First-principles data

| compound | space group | theory | result |
|---|---|---|---|
| MnFeF5·2H2O | Imma | r2SCAN+U | vibrational entropy (50 K) 21 J/(mol K); vibrational entropy (100 K) 70 J/(mol K); vibrational entropy (200 K) 172 J/(mol K); vibrational entropy (298 K) 254 J/(mol K); vibrational entropy (600 K) 425 J/(mol K); vibrational entropy (1000 K) 566 J/(mol K) |
| Sr4RhPt | C2/c | r2SCAN | energy above hull 11 meV/atom; cohesive energy 3.50 eV/atom; states at Fermi level 0.44 per eV per atom; unenhanced Sommerfeld coefficient 6.24 mJ/(mol K²); density 5.54 g/cm³; formation energy with spin-orbit coupling -0.429 eV/atom |